Task: estimate the PET-OMAD-S (machine-learned potential) result for Ga2Al2BP5 (space group R3m, rhombohedral).
Answer: cell volume V (hexagonal axes) 554.1 Å³ and number of atoms in the cell 30

Task: estimate the r²SCAN result for RuCo2Al3 (space group P4/mmm, tetragonal).
Answer: cell volume V (Z = 1) 71.99 Å³ and volume per atom 12.00 Å³

Task: estimate the MACE-MPA-0 (machine-learned potential) result for Au3Ag2Cu2Sn2 (space group P3m1).
Answer: unit cell volume 161.9 Å³ and number of formula units Z 1

Task: estimate the GGA-PBEsol result for MgCd2HgS4 (space group Cm, monoclinic).
Answer: unit cell volume 389.1 Å³, number of formula units Z 2 and volume per atom 24.32 Å³